Calculations on MgNiO₂ [P4/mmm, tetragonal] with GGA-PBEsol (remark: doubtful) yield a unit cell volume (Z = 1) of 35.49 Å³.

With r2SCAN meta-GGA, we obtain for SrPdSi₃ [I4mm, tetragonal] a volume of the unit cell of 186.0 Å³, a number of formula units Z of 2 and a volume per atom of 18.60 Å³.

Calculations on InGeAsO₆ [P312, trigonal] with r²SCAN+rVV10 yield a volume of the unit cell (Z = 1) of 93.69 Å³ and a volume per atom of 10.41 Å³.

Calculations on SrTiZn₄Sb₄ [P2/m, monoclinic] with GGA-PBEsol yield a volume of the unit cell (Z = 1) of 222.8 Å³ and a volume per atom of 22.28 Å³.